[r2SCAN] Hf2AlGe4 (P-4m2): worst-axis resistivity scaling figure of merit ρ_0 × λ = 62.2 ×10⁻¹⁶ Ω m²
[r2SCAN] TiRhAl (P-62m): worst-axis resistivity scaling figure of merit ρ_0 × λ = 51.2 ×10⁻¹⁶ Ω m²
[r2SCAN] Ta2CuGa3 (P6_3/mmc): worst-axis resistivity scaling figure of merit ρ_0 × λ = 44.0 ×10⁻¹⁶ Ω m²
[r2SCAN] CaAu2Al4Si (P4/nmm): worst-axis resistivity scaling figure of merit ρ_0 × λ = 26.3 ×10⁻¹⁶ Ω m²
[r2SCAN] LaNi2Ge2 (P4/nmm): worst-axis resistivity scaling figure of merit ρ_0 × λ = 22.0 ×10⁻¹⁶ Ω m²
[r2SCAN] Hf2Ir5Ga (Pbam): worst-axis resistivity scaling figure of merit ρ_0 × λ = 31.2 ×10⁻¹⁶ Ω m²
[r2SCAN] CaPt2Sb2 (P2_1/m): worst-axis resistivity scaling figure of merit ρ_0 × λ = 43.0 ×10⁻¹⁶ Ω m²
[r2SCAN] SrAu2ZnIn (I-4m2): worst-axis resistivity scaling figure of merit ρ_0 × λ = 17.8 ×10⁻¹⁶ Ω m²
[r2SCAN] Y3GeC (Pnma): worst-axis resistivity scaling figure of merit ρ_0 × λ = 56.5 ×10⁻¹⁶ Ω m², transport spin polarisation = 74 %
[r2SCAN] TiNiRhGe (I-4m2): worst-axis resistivity scaling figure of merit ρ_0 × λ = 83.6 ×10⁻¹⁶ Ω m², transport spin polarisation = -36 %
[r2SCAN] ScHf2Sn2 (P4/mbm): worst-axis resistivity scaling figure of merit ρ_0 × λ = 27.4 ×10⁻¹⁶ Ω m², transport spin polarisation = 26 %
[r2SCAN] MoNi3Pt (P-1): worst-axis resistivity scaling figure of merit ρ_0 × λ = 14.3 ×10⁻¹⁶ Ω m², transport spin polarisation = 16 %
[r2SCAN] SrAg2InGa (Imm2): worst-axis resistivity scaling figure of merit ρ_0 × λ = 17.1 ×10⁻¹⁶ Ω m²
[r2SCAN] Zr8FeRh3 (C222): worst-axis resistivity scaling figure of merit ρ_0 × λ = 18.5 ×10⁻¹⁶ Ω m², transport spin polarisation = 20 %
[r2SCAN] La2CuZn (P4/mmm): worst-axis resistivity scaling figure of merit ρ_0 × λ = 13.3 ×10⁻¹⁶ Ω m²
[r2SCAN] TaMn3Rh4 (P4/mmm): worst-axis resistivity scaling figure of merit ρ_0 × λ = 52.1 ×10⁻¹⁶ Ω m², transport spin polarisation = 44 %
[r²SCAN+U] monoclinic CaFeO3: worst-axis resistivity scaling figure of merit ρ_0 × λ = 157 ×10⁻¹⁶ Ω m², transport spin polarisation = 100 %
[r2SCAN] CaNi2Zn4 (I4/mmm): worst-axis resistivity scaling figure of merit ρ_0 × λ = 15.7 ×10⁻¹⁶ Ω m²
[r2SCAN] Sc2Ru12P7 (P-6): worst-axis resistivity scaling figure of merit ρ_0 × λ = 52.8 ×10⁻¹⁶ Ω m²
[r2SCAN] MnNiSb6 (C2/m): worst-axis resistivity scaling figure of merit ρ_0 × λ = 27.6 ×10⁻¹⁶ Ω m²
[r2SCAN] MnPd2Pt5 (I4/mmm): worst-axis resistivity scaling figure of merit ρ_0 × λ = 12.2 ×10⁻¹⁶ Ω m², transport spin polarisation = 15 %
[r2SCAN] ScHfAs2 (R-3m): worst-axis resistivity scaling figure of merit ρ_0 × λ = 15.2 ×10⁻¹⁶ Ω m²
[r2SCAN] YNi4CuSn2 (R-3m): worst-axis resistivity scaling figure of merit ρ_0 × λ = 23.1 ×10⁻¹⁶ Ω m²
[r2SCAN] Ca2Pt4AlSn3 (P-4m2): worst-axis resistivity scaling figure of merit ρ_0 × λ = 45.0 ×10⁻¹⁶ Ω m²
[r²SCAN+rVV10] MnSb4 (C2/m): worst-axis resistivity scaling figure of merit ρ_0 × λ = 37.7 ×10⁻¹⁶ Ω m²
[r2SCAN] La2RuGe3 (Fmmm): worst-axis resistivity scaling figure of merit ρ_0 × λ = 35.8 ×10⁻¹⁶ Ω m²
[r2SCAN] TbPtGe2 (Immm): worst-axis resistivity scaling figure of merit ρ_0 × λ = 44.4 ×10⁻¹⁶ Ω m²
[r2SCAN] Y2Cu2Se (R-3m): worst-axis resistivity scaling figure of merit ρ_0 × λ = 31.3 ×10⁻¹⁶ Ω m²
[r2SCAN] Y6NiSe3S2 (C2/m): worst-axis resistivity scaling figure of merit ρ_0 × λ = 61.6 ×10⁻¹⁶ Ω m²
[r2SCAN] Nb2VSe4 (C2/m): worst-axis resistivity scaling figure of merit ρ_0 × λ = 112 ×10⁻¹⁶ Ω m²
[r2SCAN] Ag2GaAl2 (P-3m1): worst-axis resistivity scaling figure of merit ρ_0 × λ = 13.8 ×10⁻¹⁶ Ω m²
[r2SCAN] CaPtSi2 (Cmcm): worst-axis resistivity scaling figure of merit ρ_0 × λ = 28.4 ×10⁻¹⁶ Ω m²